DFT results

- BaCl8In2Th (Pmmm): r²SCAN+rVV10 n-type DOS effective mass 9.7 m0, N_c at room temperature 7.6e+20 cm^-3, gap to the next-higher conduction band 0.08 eV, effective mass of a hole (m*_h) 1.4 m0, DOS effective mass m*_DOS (holes) 1.5 m0, effective density of states at the valence band edge at room temperature 4.4e+19 cm^-3
- AsCa6Cl3P2 (C2/m): r²SCAN+rVV10 n-type DOS effective mass 1.2 m0, N_c at room temperature 3.2e+19 cm^-3, gap to the next-higher conduction band 0.51 eV, effective mass of a hole (m*_h) 2.0 m0, DOS effective mass m*_DOS (holes) 2.8 m0, effective density of states at the valence band edge at room temperature 1.2e+20 cm^-3
- O10PbSiTeZn4 (Pnma): r²SCAN n-type DOS effective mass 1.9 m0, N_c at room temperature 6.4e+19 cm^-3, gap to the next-higher conduction band 0.00 eV, effective mass of a hole (m*_h) 4.2 m0, DOS effective mass m*_DOS (holes) 4.7 m0, effective density of states at the valence band edge at room temperature 2.6e+20 cm^-3
- Li2AgBr2Cl (Cmc21): r²SCAN+rVV10 n-type DOS effective mass 0.43 m0, N_c at room temperature 7.1e+18 cm^-3, gap to the next-higher conduction band 1.89 eV, effective mass of a hole (m*_h) 5.6 m0, DOS effective mass m*_DOS (holes) 6.9 m0, effective density of states at the valence band edge at room temperature 4.5e+20 cm^-3